Computed values

ordered Cd0.5Hg0.5Se [P-4m2] | GGA-PBE | unit cell volume 120.8 Å³ | number of atoms in the cell 4
GeSiC2 [P-6m2] | DFT-LDA | unit cell volume (4 atoms) 57.72 Å³
skutterudite CoAs3 [Im-3] | r2SCAN+D3 | unit cell volume (Z = 8) 542.7 Å³
TiCu [Pnma] | PET-OMAD-S (machine-learned potential) | unit cell volume 110.3 Å³ | number of formula units Z 4
YScTe6 [Amm2] | r2SCAN+rVV10 | unit cell volume 464.0 Å³ | number of formula units Z 2
CuHgSe2 [I-42d] | r²SCAN | unit cell volume (16 atoms) 388.3 Å³
rubidium hexaiodotellurate [Fm-3m] | AM05 | unit cell volume 1619 Å³ | number of atoms in the cell 36
Mo2IrRh [Cmmm] | PET-OMat-S (machine-learned potential) | unit cell volume 118.8 Å³ | number of atoms in the cell 8 | volume per atom 14.85 Å³
TiSnSe4 [C2/m] | PBE+D3(BJ) | unit cell volume (12 atoms) 279.1 Å³
fluorite-type tin dioxide | rigid-ion Morse (force field) | unit cell volume (Z = 4) 130.5 Å³
ilmenite-type SnMnO3 [R-3] | PET-OMat-S (machine-learned potential) | unit cell volume (hexagonal axes, Z = 6) 377.8 Å³
InAl2N3 [I-4m2] | MACE-MPA-0 (machine-learned potential) | unit cell volume (12 atoms) 145.8 Å³
AgCr(SO4)2 [C2/m] | r2SCAN+U | unit cell volume 299.0 Å³ | number of formula units Z 2
WMoS4 [P-6m2] | rev-vdW-DF2 | unit cell volume 107.3 Å³ | number of formula units Z 1
Na2N [Immm] | rev-vdW-DF2 | unit cell volume (60 atoms) 1463 Å³
LaNiRuGe2 [I-4m2] | r²SCAN | unit cell volume 181.0 Å³ | number of formula units Z 2
Y2Cu2O5 [P2_12_12] | r²SCAN | unit cell volume (18 atoms) 237.1 Å³
La3AuSnSe7 [P6_3] | r2SCAN+rVV10 | unit cell volume (Z = 2) 636.0 Å³
Ba4Ge2SeS7 [P1] | PET-OMat-S (machine-learned potential) | unit cell volume 412.4 Å³ | number of formula units Z 1
Sc4Te5Se [C2] | GGA-PBEsol | unit cell volume 564.2 Å³ | number of formula units Z 2
Y4RuCu3 [P4/mmm] | PET-OMat-S (machine-learned potential) | unit cell volume 165.1 Å³ | number of atoms in the cell 8
Na2TaNbO6 [R-3] | MACE-MPA-0 (machine-learned potential) | unit cell volume (hexagonal axes) 369.3 Å³ | number of atoms in the cell 30
zirconium silicon selenide [P4/nmm] | r2SCAN+rVV10 | unit cell volume (6 atoms) 111.4 Å³ | volume per atom 18.56 Å³
NaAg3HfS4 [Ima2] | PET-MAD-S 1.6 (machine-learned potential) | unit cell volume 870.3 Å³ | number of formula units Z 4